Computed values

La₃Rh₇P₄ (C2/m) by DFT-r2SCAN => dNN(Rh–P) 2.36 Å, dNN(La–Rh) 2.93 Å, dNN(La–P) 2.97 Å
ThCuNO (P4/nmm) by DFT-r2SCAN => hole effective mass (harmonic mean over directions) 0.516 m_e, optical transition energy (median) 5.162 eV
Ta₁₄NbRu (Cmmm) by DFT-r2SCAN => DOS(EF) 1.04 per eV per atom
ScZr₂Ir (Immm) by DFT-r2SCAN => elastic constant C11 166 GPa, elastic constant C12 56.2 GPa, elastic constant C13 101 GPa, elastic constant C22 187 GPa, elastic constant C23 46.0 GPa, elastic constant C33 190 GPa
Sc₆Sn₂O (Fm3̄m) by DFT-r2SCAN => volume per atom 20.0 Å^3/atom
SrPbMnBr₆ (P3̄1c) by r2SCAN + SOC => magnetic anisotropy constant K -0.060 MJ/m³, E_MAE -0.11 meV per magnetic atom
Cd₂AsCl₂ (P2₁/c) by r2SCAN+rVV10 => elastic constant C11 73.3 GPa, elastic constant C12 27.3 GPa, elastic constant C13 34.2 GPa, elastic constant C22 63.1 GPa, elastic constant C23 31.5 GPa, elastic constant C33 46.5 GPa
Sr3Ca3As4P2 (P-62m) by r2SCAN+rVV10 => principal component of the electric field gradient at the strontium site -2.25 ×10²¹ V/m², η of the EFG at Sr 0.08, Sr quadrupolar coupling constant CQ (absolute value) 16.6 MHz, highest NQR transition frequency for Sr 2.76 MHz, principal component of the electric field gradient at the calcium site -1.16 ×10²¹ V/m², η of the EFG at Ca 0.01
KCa₂(HPO₄)(H₂PO₄)₃·2H₂O (P1) by DFT-r2SCAN => spontaneous polarization 3.3 μC/cm², upper limit of the energy barrier to polarisation reversal 3.8 meV atom⁻¹, polar well depth ΔE per atom (upper bound) 3.8 meV atom⁻¹, upper limit of the intrinsic coercive field 26.1 MV/cm, nonpolar reference energy per atom above the polar state 3.8 meV atom⁻¹
InAlP₂ (I4̄2d) by DFT-r2SCAN => √⟨u²⟩ per Cartesian component for In at 298 K 0.093 Å, √⟨u²⟩ per Cartesian component for Al at 298 K 0.087 Å, √⟨u²⟩ per Cartesian component for P at 298 K 0.085 Å
NiInGa₄ (P2₁/m) by DFT-r2SCAN => principal component of the electric field gradient at the nickel site -1.38 ×10²¹ V/m², η of the EFG at Ni 0.53, Ni quadrupolar coupling constant CQ (absolute value) 5.41 MHz, highest NQR transition frequency for Ni 2.83 MHz, principal component of the electric field gradient at the indium site -11.3 ×10²¹ V/m², η of the EFG at In 0.95
ZrFe₄Al (F4̄3m) by DFT-r2SCAN => imaginary part of the dielectric function at 633 nm 25